Calculated properties

We ran AM05 on trigonal Sn2Co4Mo3 [P-3m1] (remark: another spin order may be lower) and found that its total magnetic moment per formula unit is 5.74 μB.

When tetragonal Cr4SeTe3 [P4mm] is calculated with PBE+D3(BJ) (remark: another spin order may be lower), the total magnetic moment per formula unit is 1.33 μB.

We ran r2SCAN+rVV10 on Ta6Bi [P4/nmm] and found that its net magnetic moment is 0.00 μB/formula unit.

We ran r2SCAN+U on PbNi3O6 [R3] and found that its net moment per formula unit is 0.00 μB.

When Cr4Te5Se3 [R3] is calculated with r2SCAN+rVV10 (remark: another spin order may be lower), the magnetic moment is 10.85 μB per formula unit.

We ran DFT-r2SCAN on monoclinic V3FeMnO10 [C2/m] and found that its total spin moment is 0.00 μB per formula unit.

We ran rVV10 on rhombohedral SnGeMoSiO6 [R3] (remark: another spin order may be lower) and found that its net moment is 2.0 μB/formula unit.

We ran DFT (LDA) on cubic In2CuO4 [Fd-3m] (remark: another spin order may be lower) and found that its net moment is 1.00 μB/formula unit.

When tetragonal TiSc2N3 [P4/nmm] is calculated with LAK, the net magnetic moment per f.u. is 0.00 μ_B.

We ran r2SCAN+rVV10 on monoclinic WOTeCl6 [C2] and found that its total spin moment is 0.00 μB/formula unit.

We ran r2SCAN+rVV10 on trigonal Bi3Sn2Ag [P3m1] and found that its total magnetic moment is 0.00 μB per formula unit.

We ran DFT-PBEsol on Nb3Fe [P4/mmm] and found that its net magnetic moment is 0.37 μB per formula unit.

We ran r2SCAN+rVV10 on trigonal HfTlS2 [P3m1] and found that its net moment is 0.00 μB/formula unit.

We ran r2SCAN+U+rVV10 on monoclinic NiPbAg2Cl8 [P2/m] and found that its total magnetic moment is 0.00 μB/formula unit.

When SnGeSi2 [P21/m] is calculated with DFT-r2SCAN, the total moment μ_tot is 0.00 μB per formula unit.

When monoclinic CoRuSi2 [P21] is calculated with DFT-PBEsol (remark: other calculations of this phase find no net moment), the total magnetic moment per formula unit is 0.71 μB.

We ran DFT-r2SCAN on rhombohedral Zr2C [R-3m] and found that its total spin moment is 0.00 μB/formula unit.

When wurtzite BeTe is calculated with r2SCANh, the net magnetic moment per f.u. is 0.00 μ_B.

We ran r2SCANh on tetragonal AlBe2CuSe4 [I-4] and found that its magnetic moment is 0.00 μB/formula unit.

We ran DFT-r2SCAN on Sc2Zr3N5 [I4/mmm] and found that its magnetic moment per formula unit is 0.00 μB.

We ran DFT-r2SCAN on orthorhombic Fe2PbBaO5 [Imma] and found that its magnetic moment is 0.00 μB per formula unit.

We ran DFT-r2SCAN on monoclinic MoRbF4 [C2] and found that its total spin moment is 0.00 μB/formula unit.

When tetragonal MgGeN2 [I-42d] is calculated with DFT-r2SCAN, the net moment per formula unit is 0.00 μB.

We ran DFT-r2SCAN on tetragonal Ti2NiN2 [I4/mmm] and found that its net magnetic moment is 0.00 μB/formula unit.